DFT results

Cu5O2(AsO4)2 in P-1 by r²SCAN+U -> frequency of the highest optical mode at q = 0 neglecting LO–TO splitting 836 1/cm
TiCu₂Si in #123 by OFR2 -> mean atomic volume 12.9 Å³ per atom
Cs₂RuRh₃Sb₄ in #21 by r²SCAN+rVV10 -> calculated density 6.98 g cm⁻³, cohesive energy 4.18 eV per atom, Fermi-level density of states 0.228 per eV per atom
Ba9Zn4N in I4/m by DFT (r2SCAN) -> C11 28.4 GPa, C12 9.7 GPa, C13 11.2 GPa, C33 31.9 GPa, C44 11.4 GPa, C66 2.4 GPa
IrAl₄Ge(112) in #141, top layer Al, then Al and IrGe by DFT (r2SCAN) -> work function φ 4.37 eV
Sr2CaMgSe4 in P2/m by r²SCAN+rVV10 -> hole mass 3° off the bc-plane normal 0.52 m0, hole effective mass perpendicular to that direction 0.94 m0
Co₃PdN in #221 by DFT (r2SCAN) -> shear modulus of elasticity 86 GPa
Y8Ge3AsTe4 in R-3m by r²SCAN+rVV10 -> normalized first moment of the occupied As 4s projected density of states about EF -11.08 eV, 4p orbital population per As atom (occupied states) 4.0, normalized first moment of the occupied As 4p projected density of states about EF -2.99 eV, 5s orbital population per Te atom (occupied states) 1.6, normalized first moment of the occupied Te 5s projected density of states about EF -12.16 eV, 5p orbital population per Te atom (occupied states) 4.6
CsNaBiF₆ in #163 by r²SCAN shifted to the HSE06 gap -> absorption coefficient at 589 nm from direct transitions 0.00 per μm
SrMg₄Al in #51 by DFT (r2SCAN) -> Drude plasma frequency 3.56 eV, Fermi velocity vF (rms) 6.11 ×10⁵ m/s, interconnect figure of merit ρλ 25.2 ×10⁻¹⁶ Ω m², min. plasma freq. 2.75 eV, Drude plasma energy (maximum over directions) 4.07 eV, product of resistivity and electron mean free path along the most favourable axis 19.6 ×10⁻¹⁶ Ω m²
Dy₂O₂(CN₂) in #164, holes by hybrid DFT (HSE06) -> largest ratio of power factor to scattering time at 300 K 19 ×10¹⁰ W/(m K² s), largest ratio of power factor to scattering time at 600 K 38 ×10¹⁰ W/(m K² s), largest ratio of power factor to scattering time at 900 K 53 ×10¹⁰ W/(m K² s)
RbKCd2P2 in P-3m1 by r²SCAN+rVV10 -> me* 0.10 m0